Simulation summary

compound  symmetry  case  measured  theory  result
TaFe4Zn  F-43m  neutral Ta vacancy defect, supercell size: 24 atoms  -  DFT-PBEsol  near-Fermi-level density of states (DOS, window half-width ≈ 0.4 eV) 0.847 states/eV per atom; spin polarisation in the vicinity of the Fermi level -7.59 %; net spin magnetic moment per cell 24.54 Bohr magnetons; largest local spin magnetic moment μ_spin 1.706 Bohr magnetons
grossular (Ca3Al2Si3O12)  -  -  formation enthalpy = -6624.9 kJ/mol (grossular, 298 K)  DFT-HSE06  E_f -3.15 eV per atom
Ti9Se2(010) [Pbam]/NbP(001) [I41md]  -  -  -  r2SCAN+rVV10  shortest distance across the interface 2.54 Å
NbZrMo4  F-43m  -  -  MACE-MPA-0 (machine-learned potential)  compression modulus 193 GPa
Y2O2Te  I4/mmm  +2% equibiaxial strain in (110), other strain components zero  -  HSE06+BSE  Eb^exc of the direct-exciton ground state 0.312 eV; spectral position of the lowest-energy bright exciton 2.536 eV
YMnO3  P21/c  -  YMnO3 (hexagonal, P63cm): saturation moment per atom = 0.04 μB (in a saturating field, average per Mn over oxygen-deficient strained film on Al2O3 with coexisting ferromagnetic and antiferromagnetic regions, SQUID magnetometry)  r2SCAN+U  net magnetic moment μ 0.00 Bohr magnetons per atom
RuIrTe6  P-1  -  -  r2SCAN+rVV10  ωp 2.69 eV; r.m.s. Fermi speed 3.96 ×10⁵ m/s; electrical resistivity times electron MFP 28.5 ×10⁻¹⁶ Ω m²; smallest intraband plasma frequency 2.30 eV; maximum Drude plasma frequency 3.00 eV; ρλ product along the best axis 23.5 ×10⁻¹⁶ Ω m²
WMo3Se2S6  P3m1  -  -  r2SCAN and r2SCAN+rVV10  maximum polar-mode LO frequency ωLO 468 cm-1
AlAs0.6875Sb0.3125/Zn0.4375Mg0.5625Se on InP(110)  -  -  -  HSE06 with spin–orbit coupling  VBO (AlAs0.6875Sb0.3125 − Zn0.4375Mg0.5625Se) 1.513 eV; theoretical bandgap of AlAs0.6875Sb0.3125 1.586 eV; theoretical bandgap of Zn0.4375Mg0.5625Se 2.787 eV
Cs2NaLuI6  Fm-3m  -  -  DFT-HSE06  volume 46.0 A^3/atom
CaAu2Al  R-3m  (11-20) surface plane, 8.9-Å-thick slab  -  DFT-r2SCAN  mean NN distance 2.721 Å; slab thickness d between the centres of the outermost atoms 6.690 Å; min. internuclear distance 2.582 Å
Hg·NH3  Aem2  -  -  r2SCAN+rVV10  mean Bader basin volume V_Bader of Hg 29.8 Å^3; mean Bader basin volume V_Bader of N 16.8 Å^3; mean Bader basin volume V_Bader of H 3.5 Å^3
Sr2MgNpO6  P21/c  -  -  DFT-r2SCAN  energy above the ground-state hull 0.0 meV/atom; E_coh 5.90 eV per atom; density 6.50 g/cm³; E_form (SOC) -3.256 eV per atom
Fe3(BO3)2  Pnnm  -  -  DFT-r2SCAN  net magnetic moment μ 0.00 Bohr magnetons per atom
CsCuNpTe3  Cmcm  -  -  r2SCAN+rVV10 shifted to the HSE06 gap  theoretical blueshift of the absorption onset from the bandgap 0.24 eV; direct absorption onset at α = 10 μm⁻¹ 1.79 eV; direct contribution to the absorption coefficient at 589 nm 22 per μm; theoretical maximum power conversion efficiency of a 0.5 μm thick solar cell from direct absorption 25.7 %
PtZr3S6Se2  R-3m  +1.6% uniaxial strain along [0001]  -  GFN1-xTB (tight binding)  strain energy per atom 0.534 meV/atom; longitudinal stress in uniaxial tension (+) or compression (−) 0.524 GPa